Simulation summary

According to PET-OMat-S (machine-learned potential), hexagonal Hf2RuAl3 [P63/mmc, no. 194] has a unit cell volume of 202.2 Å³ and a number of atoms in the cell of 12.

According to PET-OMat-S (machine-learned potential), trigonal NbGe7C8 [P3m1, no. 156] has a unit cell volume (Z = 1) of 200.1 Å³.

According to GGA-PBE, π-Mg3FeAl9Si5 has a unit cell volume of 299.5 Å³ and a number of formula units Z of 1.

According to r2SCAN+U, trigonal PbMn2O6 [P-31m, no. 162] has a unit cell volume (Z = 1) of 96.48 Å³.

According to LDA+SOC, 1T-TaS2 has a unit cell volume of 53.69 Å³ and a number of atoms in the cell of 3.

At the HSE level, tetragonal MnCo2Al3 [P4/mmm, no. 123] (remark: doubtful: the cell isn't fully relaxed) shows a unit cell volume of 74.65 Å³ and a number of atoms in the cell of 6.

At the HSE level, demicheleite-(Br) (BiSBr) [Pnma] shows a unit cell volume (12 atoms) of 366.7 Å³.

According to GGA-PBEsol, tetragonal Hf3Zn2Pb [P4/mmm, no. 123] has a unit cell volume of 114.9 Å³ and a number of atoms in the cell of 6.